Calculated properties

| Compound | Space group | Method | Re(ε) at 633 nm | Im(ε) at 633 nm |
|---|---|---|---|---|
| tetragonal Ga3PtBa | I4mm | r²SCAN | -13 | 16 |
| tetragonal Al2Rh2La | I4/mmm | r²SCAN | -3.6 | 18 |
| rhombohedral SnCu8Mg3 | R3m | r²SCAN | -13 | 23 |
| tetragonal Bi4Mg6Ba | I4/mmm | r2SCAN+rVV10 | 3.6 | 19 |
| orthorhombic Sn4Rh5Ca2 | Fmmm | r²SCAN | -2.9 | 13 |
| trigonal Sn2Mg2CaBa | P-3m1 | r²SCAN | 10 | 22 |
| hexagonal Ni3Zr7 | P63mc | r²SCAN | -3.9 | 22 |
| monoclinic Y5LaP6 | C2/m | r²SCAN | 8.1 | 9.8 |
| tetragonal NbHfGe | I4/mmm | r²SCAN | 4.2 | 23 |
| monoclinic Cu2Pd8Si | C2/m | r²SCAN | -7.7 | 22 |
| orthorhombic Ni3Sc4Si | Pmm2 | r²SCAN | -3.4 | 18 |
| orthorhombic Cu3NiY2 | Pmm2 | r²SCAN | -7.8 | 14 |
| rhombohedral Bi3Y8SbTe4 | R-3m | r2SCAN+rVV10 | 7.9 | 5.5 |
| tetragonal AlZnIr2Ni2Ti2 | P-4m2 | r²SCAN | 6.3 | 25 |
| Pd2HfIn | Fm-3m | r²SCAN | -3.2 | 7.7 |
| tetragonal CoMoV2 | P4/mmm | r²SCAN | -3.1 | 40 |